{"compound": "monoclinic Mo2FeKO8", "space_group": "C2/c", "method": "r2SCAN+U", "electron effective mass [electron masses]": 3.70}
{"compound": "Zn2NiWO6", "space_group": "P21/c", "method": "r2SCAN+U", "formation energy [eV per atom]": -1.76}
{"compound": "hexagonal MoW2Te6", "space_group": "P-6m2", "method": "rev-vdW-DF2", "volume [Å³ per atom]": 26.3}
{"compound": "millerite (NiS)", "space_group": "R3m", "system": "(11-20) surface, 18.8 Å film", "method": "PBEsol", "work function [eV]": 5.25}
{"compound": "monoclinic Ni3Ca2SrSi6", "space_group": "C2/m", "method": "r2SCAN", "mean distance from Sr to its 20 nearest neighbours [Å]": 3.494, "mean distance from Ca to its 20 nearest neighbours [Å]": 3.489}
{"compound": "cubic ZnIrBa2O6", "space_group": "Fm-3m", "method": "r2SCAN", "density [g/cm³]": 7.820, "mean distance to the nearest neighbour [Å]": 2.150, "lattice constant a [Å]": 8.111, "mean distance from the Ba site to its 6 nearest neighbours [Å]": 2.869}
{"compound": "monoclinic ordered Mg0.5Hg0.25Zn0.25Se0.75S0.25", "space_group": "Cm", "system": "under 1.5 GPa", "method": "PBEsol", "hole mass (harmonic mean over directions) [m_e]": 0.315}
{"compound": "triclinic V3PdS6", "space_group": "P-1", "method": "r2SCAN", "bulk modulus [GPa]": 65}
{"compound": "monoclinic InZnAgTe3", "space_group": "Cm", "system": "p-type carriers", "method": "HSE06 + spin-orbit coupling", "highest power factor over relaxation time (with a coefficient of at least 100 microvolt per K, 300 K) [×10¹⁰ W/(m K² s)]": 5.1}
{"compound": "Y7Fe2Te2", "space_group": "Imm2", "method": "r2SCAN", "nearest neighbours (Y–Fe) [Å]": 2.84, "nearest neighbours (Y–Te) [Å]": 3.16}
{"compound": "monoclinic BiYLi2S4", "space_group": "P2/m", "method": "r2SCAN shifted to the HSE06 gap + spin-orbit coupling", "refractive index at long wavelengths": 2.74, "electronic permittivity": 7.52, "refractive index at 589 nm": 3.09, "birefringence at long wavelengths": 0.148, "birefringence at 589 nm": 0.235, "onset of direct absorption at 1 per μm [eV]": 2.46}
{"compound": "rhombohedral Au3K2RbP2", "space_group": "R-3m", "method": "r2SCAN+rVV10", "bulk modulus [GPa]": 30}
{"compound": "orthorhombic MgSb", "space_group": "Pnma", "method": "r2SCAN+rVV10", "interband ε2 (0.5 eV)": 3.0, "interband ε2 (0.75 eV)": 2.1, "interband ε2 (1 eV)": 1.8, "interband ε2 (1.25 eV)": 1.2, "interband ε2 (1.5 eV)": 0.87, "interband ε2 (2 eV)": 1.7}
{"compound": "trigonal PtSrTeO6", "space_group": "P312", "method": "r2SCAN", "rms displacement along one axis at 0 K (Sr) [Å]": 0.040, "rms displacement along one axis at 0 K (Pt) [Å]": 0.027, "rms displacement along one axis at 0 K (Te) [Å]": 0.029, "rms displacement along one axis at 0 K (O) [Å]": 0.055}
{"compound": "monoclinic Pu2Rb3Br8", "space_group": "C2/m", "method": "r2SCAN+U", "magnetisation [T]": 0.22, "spin polarisation at Fermi level [%]": 100}
{"compound": "CsCdP", "space_group": "P4/nmm", "method": "HSE06", "calculated least direct gap [eV]": 1.13, "calculated band gap with spin-orbit coupling [eV]": 1.04}
{"compound": "monoclinic ThAg2K2Te4", "space_group": "C2/m", "method": "r2SCAN+rVV10 shifted to the HSE06 gap", "refractive index at 589 nm (at 33° from c)": 2.96, "refractive index at 589 nm (at 13° from a)": 3.20, "refractive index at 589 nm (along b)": 3.24}
{"compound": "orthorhombic PtZn3O5", "space_group": "Pmn21", "method": "r2SCAN", "density [g/cm³]": 7.68, "energy above competing phases [meV/atom]": 9, "cohesive energy [eV/atom]": 4.01}
{"compound": "MgHg4Se5", "space_group": "I-4", "method": "r2SCAN", "lowest optical phonon at the zone centre (negative if imaginary) [cm⁻¹]": 20.55}
{"compound": "Mg8PdIn2", "space_group": "I4/mmm", "method": "r2SCAN", "reflectance (450 nm) [%]": 80, "reflectance (550 nm) [%]": 78, "reflectance (633 nm) [%]": 78, "reflectance (650 nm) [%]": 78}
{"compound": "BaSr5Se3Te3", "space_group": "Cm", "method": "r2SCAN", "mean electronic relative permittivity": 5.073, "long-wavelength refractive index (mean over directions)": 2.252}
{"compound": "TiS3", "space_group": "P21/m", "method": "vdW-DF-cx", "exfoliation energy [meV/Å²]": 24.1, "depth of a free layer's highest filled level below the vacuum's [eV]": 5.471, "net moment of a free layer [μB per nm²]": 0, "calculated excess of a free layer's least direct gap over its band gap [eV]": 0.00, "calculated excess of a free layer's band gap over the crystal's [eV]": 0.04}
{"compound": "LaYSb", "space_group": "P4/nmm", "method": "r2SCAN+rVV10", "electrons per atom (filled shells, Sb 5s)": 1.5, "band centre from the Fermi level (filled shells, Sb 5s) [eV]": -9.51, "electrons per atom (filled shells, Sb 5p)": 3.7, "band centre from the Fermi level (filled shells, Sb 5p) [eV]": -2.82}
{"compound": "beta-arsenic(III) telluride", "space_group": "R-3m", "system": "vacant arsenic site (Va_As)", "method": "HSE06", "transition level above valence band (+1/-3) [eV]": 0.25, "transition level below conduction band (+1/-3) [eV]": 0.27}